{"compound": "KAgRu₂O₈", "space_group": "C2/m", "method": "r2SCAN meta-GGA", "Curie transition temperature [K]": 120, "mean-field critical temperature [K]": 225, "Curie–Weiss temperature [K]": 225, "magnon energy bandwidth [meV]": 200}
{"compound": "KLi₆PtO₆", "space_group": "R3̄m", "method": "r2SCAN meta-GGA", "Curie transition temperature [K]": 125, "mean-field critical temperature [K]": 179, "Curie–Weiss temperature [K]": 179, "magnon energy bandwidth [meV]": 197}
{"compound": "Sr₂MgNbO₆", "space_group": "Fm3̄m", "method": "r2SCAN meta-GGA", "Curie transition temperature [K]": 131, "mean-field critical temperature [K]": 189, "Curie–Weiss temperature [K]": 189, "magnon energy bandwidth [meV]": 947}
{"compound": "Ba₄CeV₃O₁₂", "space_group": "Im3̄m", "method": "r2SCAN+U", "Curie transition temperature [K]": 116, "mean-field critical temperature [K]": 185, "Curie–Weiss temperature [K]": 185, "magnon energy bandwidth [meV]": 195, "spin-wave stiffness [meV Å²]": 236, "exchange constant A [pJ/m]": 1.1}